DFT results

With r²SCAN with spin–orbit coupling, we obtain for valence-band holes in MgTiTeO6 [P-31c] (remark: The holes are so heavy that they may hop rather than move in bands, which the calculation assumes) a Seebeck coefficient (1e+18 cm⁻³ doping, 300 K) of 835 μV/K, a Seebeck coefficient (1e+19 cm⁻³ doping, 300 K) of 637 μV/K, a Seebeck coefficient (1e+20 cm⁻³ doping, 300 K) of 439 μV/K and a Seebeck coefficient (1e+21 cm⁻³ doping, 300 K) of 242 μV/K.